First-principles data

## demicheleite-(Cl) (BiSCl)
r²SCAN+rVV10 results
hole effective mass in the heaviest direction: 1.79 mₑ
energy separation between the highest and second-highest valence bands at the VBM k-point: 0.59 eV
minimum energy separation to the next conduction band for states near the CBM: 0.39 eV
closest approach in energy of the top valence band to the next lower band around the VBM: 0.30 eV
average effective mass of the heavier carrier: 0.94 mₑ
electron–hole directional contrast: 12.5